First-principles data

compound & space group & theory & RMS displacement of Cu along one axis at 298 K (r2SCAN) [Å] \\
\hline
CdCu₂GeTeSe₃ & Cm & r2SCAN, harmonic & 0.1389 \\